Simulation summary

quaternary Heusler CoMnNiSn / r2SCAN meta-GGA / epitaxial strain on Ni(111) (best simple symmetry-preserving lattice match): 0.3 %